Calculated properties

When BaK₄O₁₂U₃ (space group Fmm2, no. 42) is calculated with r2SCAN+rVV10, the density ρ is 5.44 g cm⁻³, the formation energy with respect to competing phases is 50 meV per atom and the crystal binding energy relative to isolated atoms is 5.91 eV atom⁻¹.

We ran r2SCAN+rVV10 on AsTe2 (space group P21/c) and found that its density ρ is 5.90 g cm⁻³, its formation energy with respect to competing phases is 51 meV per atom, its crystal binding energy relative to isolated atoms is 2.64 eV atom⁻¹ and its total DOS at the Fermi energy is 0.08 per eV per atom.

We ran DFT-r2SCAN on Mo₂Zr₅ (space group I4/mmm, no. 139) and found that its density ρ is 7.451 g cm⁻³, its mean NN distance is 2.929 angstrom, its cell parameter a is 3.382 angstrom, its cell length c is 25.26 angstrom and its average distance from the Zr site to its first coordination shell is 3.150 angstrom.

We ran DFT-r2SCAN on CaCu₃InS₄ (space group Ama2, no. 40) and found that its density ρ is 4.469 g cm⁻³, its mean NN distance is 2.384 angstrom, its cell parameter a is 10.29 angstrom, its b lattice parameter is 10.39 angstrom, its cell length c is 6.585 angstrom and its average distance from the Ca site to its 16 nearest neighbors is 3.366 angstrom.

We ran HSE06+D3 on ordered GaTe₀.₅S₀.₅ (space group P3m1, no. 156) (P3m1 chemical order, 33% hetero-pairs) and found that its density ρ is 4.714 g cm⁻³, its mean NN distance is 2.465 angstrom, its cell parameter a is 3.838 angstrom and its cell length c is 33.04 angstrom.

We ran DFT-r2SCAN on aluminium monoxycarbide (space group R3̄m, no. 166) and found that its density ρ is 3.44 g cm⁻³, its formation energy with respect to competing phases is 85 meV per atom and its crystal binding energy relative to isolated atoms is 5.83 eV atom⁻¹. When Al2CO (wurtzite type, P63mc) is measured, the density is 3.09 g/cm³ (X-ray density, x-ray diffraction).

We ran DFT-r2SCAN on Mn3FeS6 (space group P1) and found that its density ρ is 3.70 g cm⁻³, its formation energy with respect to competing phases is 176 meV per atom and its crystal binding energy relative to isolated atoms is 3.88 eV atom⁻¹.

We ran DFT-r2SCAN on Cr₂VW (space group Pmma, no. 51) and found that its density ρ is 10.09 g cm⁻³, its formation energy with respect to competing phases is 21 meV per atom, its crystal binding energy relative to isolated atoms is 4.92 eV atom⁻¹ and its total DOS at the Fermi energy is 0.44 per eV per atom.

When Dy₃La₂Pt₄ (space group P2₁/c, no. 14) is calculated with DFT-r2SCAN, the density ρ is 11.73 g cm⁻³, the formation energy with respect to competing phases is -9 meV per atom and the total DOS at the Fermi energy is 0.72 per eV per atom.

When MnZn₁₂ (space group Im3̄, no. 204) is calculated with DFT-r2SCAN, the density ρ is 7.218 g cm⁻³, the mean NN distance is 2.639 angstrom, the cell parameter a is 7.283 angstrom and the average distance from the Mn site to its 12 nearest neighbors is 2.639 angstrom.

We ran DFT-PBEsol on pyrite-type MgSe₂ (space group Pa3̄, no. 205) and found that its density ρ is 4.567 g cm⁻³, its mean NN distance is 2.492 angstrom, its cell parameter a is 6.423 angstrom and its average distance from the Se site to its 4 nearest neighbors is 2.625 angstrom.

We ran DFT-r2SCAN on CaCu₄P₄Pr₂ (space group P3̄m1, no. 164) and found that its density ρ is 5.67 g cm⁻³, its formation energy with respect to competing phases is 13 meV per atom and its total DOS at the Fermi energy is 0.08 per eV per atom.

We ran DFT-r2SCAN on CdPb₃Zr₅ (space group P6₃/mcm, no. 193) and found that its density ρ is 9.66 g cm⁻³, its formation energy with respect to competing phases is -10 meV per atom, its crystal binding energy relative to isolated atoms is 4.57 eV atom⁻¹ and its total DOS at the Fermi energy is 0.66 per eV per atom.

When amorphous Fe51P23Co18B8 is calculated with DFT-r2SCAN (remark: a learned potential made the glass), the density ρ is 7.076 g cm⁻³, the ⟨CN⟩ is 11.5, the average bond length is 2.483 angstrom and the E_form is -0.138 eV atom⁻¹.

We ran r2SCAN+D3(BJ) on OS₂Sc₂ (space group P4/nmm, no. 129) and found that its density ρ is 3.322 g cm⁻³, its mean NN distance is 2.285 angstrom, its cell parameter a is 3.614 angstrom, its cell length c is 13.02 angstrom and its average distance from the Sc site to its first coordination shell is 2.336 angstrom.

We ran DFT-r2SCAN on AgCuAl2S4 (space group I-42m) and found that its density ρ is 3.73 g cm⁻³, its formation energy with respect to competing phases is 39 meV per atom and its crystal binding energy relative to isolated atoms is 4.12 eV atom⁻¹.

We ran DFT-r2SCAN on Al₃As₃Bi₂In₂ (space group R3m, no. 160) and found that its density ρ is 5.550 g cm⁻³, its mean NN distance is 2.599 angstrom, its cell parameter a is 4.289 angstrom, its cell length c is 53.70 angstrom and its average distance from the Bi site to its 4 nearest neighbors is 2.781 angstrom.

When GeRuO4 (space group Cmmm) is calculated with DFT-r2SCAN, the density ρ is 6.57 g cm⁻³, the formation energy with respect to competing phases is 61 meV per atom and the crystal binding energy relative to isolated atoms is 5.03 eV atom⁻¹.

We ran r2SCAN+rVV10 on glassy Ge₉Se₂₈Te₆₃ (remark: a learned potential made the glass) and found that its density ρ is 5.268 g cm⁻³, its elastic modulus is 18.262 GPa, its ⟨CN⟩ is 2.308, its average bond length is 2.655 angstrom and its E_form is 0.043 eV atom⁻¹.

We ran r2SCAN+rVV10 on amorphous Al70Si30 oxynitride with 39% N (remark: a learned potential made the glass) and found that its density ρ is 3.058 g cm⁻³, its elastic modulus is 185.544 GPa, its mean number of nearest neighbours around a cation is 4.282, its average bond length is 1.802 angstrom and its E_form is -2.345 eV atom⁻¹.

We ran r2SCAN+rVV10 on glassy Ta₀.₆₁Mg₀.₃₉O₁.₉₁₅ (remark: a learned potential made the glass) and found that its density ρ is 6.87 g cm⁻³.

When Ge5As5P24 (space group P-1) is calculated with r2SCAN+rVV10, the density ρ is 3.34 g cm⁻³ and the crystal binding energy relative to isolated atoms is 3.55 eV atom⁻¹.

We ran DFT-r2SCAN on N₈Si₃Ta₄ (space group P6₃/mmc, no. 194) and found that its density ρ is 10.70 g cm⁻³, its formation energy with respect to competing phases is 455 meV per atom and its crystal binding energy relative to isolated atoms is 6.48 eV atom⁻¹.

We ran DFT-r2SCAN on Al₂F₁₅Sb₃ (space group R3, no. 146) and found that its density ρ is 3.95 g cm⁻³, its formation energy with respect to competing phases is 64 meV per atom and its crystal binding energy relative to isolated atoms is 4.37 eV atom⁻¹.

We ran DFT-r2SCAN on MnFe3B2 (space group Pmmn) and found that its density ρ is 7.16 g cm⁻³, its formation energy with respect to competing phases is 16 meV per atom, its crystal binding energy relative to isolated atoms is 5.20 eV atom⁻¹ and its total DOS at the Fermi energy is 0.39 per eV per atom.

When glassy Si₀.₂₉B₀.₂₇Al₀.₂₅Ge₀.₁₉O₁.₇₄ is calculated with r2SCAN+rVV10 (remark: a learned potential made the glass), the density ρ is 2.711 g cm⁻³, the elastic modulus is 61.983 GPa, the mean number of nearest neighbours around a cation is 3.848, the average bond length is 1.639 angstrom and the E_form is -2.619 eV atom⁻¹.

When As₄Ga₃In₂Sb (space group R3m, no. 160) is calculated with DFT-r2SCAN, the density ρ is 5.434 g cm⁻³, the mean NN distance is 2.531 angstrom, the cell parameter a is 4.193 angstrom, the cell length c is 51.80 angstrom and the average distance from the Sb site to its 4 nearest neighbors is 2.708 angstrom.

We ran DFT-r2SCAN on NiPt3Si4 (space group Pm) and found that its density ρ is 10.97 g cm⁻³, its formation energy with respect to competing phases is 4 meV per atom, its crystal binding energy relative to isolated atoms is 5.68 eV atom⁻¹ and its total DOS at the Fermi energy is 0.25 per eV per atom.

We ran DFT-r2SCAN on Bi₂CdSr (space group I4/mmm, no. 139) and found that its density ρ is 8.07 g cm⁻³, its formation energy with respect to competing phases is -4 meV per atom, its crystal binding energy relative to isolated atoms is 2.44 eV atom⁻¹ and its total DOS at the Fermi energy is 0.21 per eV per atom. In the lab, Bi2CdSr (I4/mmm) shows a density of 8.35 g/cm³ (SrZnBi2 type, single crystal, X-ray density, X-ray diffraction).

We ran DFT-r2SCAN on BaCuFSe (space group P4/nmm, no. 129) and found that its density ρ is 6.08 g cm⁻³, its formation energy with respect to competing phases is -26 meV per atom and its crystal binding energy relative to isolated atoms is 4.58 eV atom⁻¹.

When MgVCrCuZnSn (space group C2/m) is calculated with DFT-r2SCAN, the density ρ is 6.46 g cm⁻³, the formation energy with respect to competing phases is 104 meV per atom, the crystal binding energy relative to isolated atoms is 3.14 eV atom⁻¹ and the total DOS at the Fermi energy is 0.18 per eV per atom.

When InN₄Y₃ (space group R3̄m, no. 166) is calculated with DFT-r2SCAN, the density ρ is 6.43 g cm⁻³, the formation energy with respect to competing phases is 41 meV per atom and the crystal binding energy relative to isolated atoms is 5.69 eV atom⁻¹.